First-principles data

HSE06 with spin–orbit coupling run on HgCdS (Hg fraction 0.5625)–ZnCdS (Zn fraction 0.125) heterointerface on InP(001) finished: CBM of Zn0.125Cd0.875S relative to Hg0.5625Cd0.4375S = 0.744 eV, VBM of Hg0.5625Cd0.4375S relative to Zn0.125Cd0.875S = 0.333 eV, computed energy gap of Hg0.5625Cd0.4375S = 1.04 eV, computed energy gap of Zn0.125Cd0.875S = 2.12 eV
a dielectric-dependent hybrid with spin–orbit coupling run on KSbO3/KNbO3 on SrTiO3(001) (remark: this method failed a lab check: barrier for electrons) finished: CBM of KNbO3 relative to KSbO3 = 1.918 eV
HSE06 with spin–orbit coupling run on GaN–AlGaN (Al fraction 0.25) heterointerface on GaN(10−10) finished: CBM of Al0.25Ga0.75N relative to GaN = 0.243 eV, computed energy gap of GaN = 3.222 eV, computed energy gap of Al0.25Ga0.75N = 3.620 eV; vs measured: the interface of GaN with Al0.25Ga0.75N: conduction band offset = 0.36 eV (in size)
HSE06 with spin–orbit coupling run on AlGaSb (Al fraction 0.375)–AlAsSb (Sb fraction 0.625) heterointerface on InAs(001) finished: CBM of AlAs0.375Sb0.625 relative to Al0.375Ga0.625Sb = -0.140 eV, VBM of Al0.375Ga0.625Sb relative to AlAs0.375Sb0.625 = 0.433 eV, computed energy gap of Al0.375Ga0.625Sb = 1.064 eV, computed energy gap of AlAs0.375Sb0.625 = 1.357 eV
HSE06 with spin–orbit coupling run on MgZnO (Mg fraction 0.125)–CdZnO (Cd fraction 0.1875) heterointerface on ZnO(10−10) finished: CBM of Cd0.1875Zn0.8125O relative to Mg0.125Zn0.875O = -0.582 eV, computed energy gap of Mg0.125Zn0.875O = 2.73 eV, computed energy gap of Cd0.1875Zn0.8125O = 1.95 eV
HSE06 with spin–orbit coupling run on InAlSb (In fraction 0.5625)–InGaSb (In fraction 0.1875) heterointerface on InAs0.5625Sb0.4375(110) finished: CBM of In0.1875Ga0.8125Sb relative to In0.5625Al0.4375Sb = -0.649 eV, VBM of In0.5625Al0.4375Sb relative to In0.1875Ga0.8125Sb = -0.156 eV, computed energy gap of In0.5625Al0.4375Sb = 0.945 eV, computed energy gap of In0.1875Ga0.8125Sb = 0.140 eV
HSE06 with spin–orbit coupling run on Mg0.375Cd0.0625Zn0.5625O–ZnO heterointerface on ZnO(0001) finished: CBM of ZnO relative to Mg0.375Cd0.0625Zn0.5625O = -0.306 eV, computed energy gap of Mg0.375Cd0.0625Zn0.5625O = 3.101 eV, computed energy gap of ZnO = 2.472 eV
HSE06 with spin–orbit coupling run on Al0.0625Ga0.9375As0.3125P0.6875–Al0.375Ga0.625As0.75P0.25 heterointerface on Al0.375Ga0.625As0.75P0.25(110) finished: CBM of Al0.375Ga0.625As0.75P0.25 relative to Al0.0625Ga0.9375As0.3125P0.6875 = 0.0561 eV, VBM of Al0.0625Ga0.9375As0.3125P0.6875 relative to Al0.375Ga0.625As0.75P0.25 = 0.0256 eV, computed energy gap of Al0.0625Ga0.9375As0.3125P0.6875 = 1.88 eV, computed energy gap of Al0.375Ga0.625As0.75P0.25 = 1.97 eV